Simulation summary

Within SevenNet-l3i5 (machine-learned potential), monoclinic Zr8Ti3HfN4 (C2/m, #12) is found to have a conventional cell volume of 550.5 Å³, a number of atoms in the cell of 32 and a volume per atom of 17.20 Å³.
tetragonal VO2F (P4/n, #85) was studied in r2SCAN+rVV10, where its unit cell volume equals 499.8 Å³ and its number of atoms in the cell equals 32.
Within GGA-PBEsol, monoclinic Au2Pd6Re (C2/m, #12) is found to have a conventional cell volume of 268.9 Å³ and a number of formula units Z of 2.
AlSi2P5 (P21) was studied in r²SCAN, where its unit cell volume equals 270.6 Å³ and its number of formula units Z equals 2.
cubic SmNaK2Cl6 (Fm-3m, #225) was studied in r²SCAN, where its volume of the unit cell equals 1215 Å³ and its number of atoms in the cell equals 40.
α-CdSO4 (Pmn21) was studied in SevenNet-l3i5 (machine-learned potential), where its cell volume V (Z = 2) equals 157.5 Å³.
Li2PbGeS4 (I-42m) was studied in PET-OMat-S (machine-learned potential), where its unit-cell volume equals 341.8 Å³ and its number of formula units Z equals 2.
Within LDA, orthorhombic MoNbSi4 (Cmmm, #65) is found to have a cell volume V of 165.0 Å³ and a number of formula units Z of 2.
Within r2SCAN+rVV10, TiMo2CN2 (P3m1) is found to have a unit cell volume (6 atoms) of 60.17 Å³.
C26H16N4O4 (P-1) was studied in r2SCAN+rVV10, where its unit cell volume (Z = 1) equals 459.5 Å³.
tetragonal Sn2ZnPdSr (P4/nmm, #129) was studied in r²SCAN, where its unit cell volume equals 236.6 Å³, its number of atoms in the cell equals 10 and its volume per atom equals 23.66 Å³.
trigonal Al2InP3 (P3m1, #156) was studied in PET-MAD-S 1.6 (machine-learned potential), where its volume of the conventional unit cell equals 133.1 Å³ and its number of formula units Z equals 1.
Within r2SCAN+rVV10, orthorhombic Pb2Cs2Br5F (Amm2, #38) is found to have a volume of the unit cell (20 atoms) of 716.0 Å³.
orthorhombic Mn3B4 (Immm, #71) was studied in MS2, where its conventional cell volume equals 111.9 Å³ and its number of atoms in the cell equals 14.
zinc-blende SiGe (F-43m, #216) was studied in GGA-PBEsol, where its cell volume equals 171.6 Å³ and its number of formula units Z equals 4.
Within HSE, tetragonal TlInSe2 (I4/mcm) is found to have a unit-cell volume (16 atoms) of 462.4 Å³ and a volume per atom of 28.90 Å³.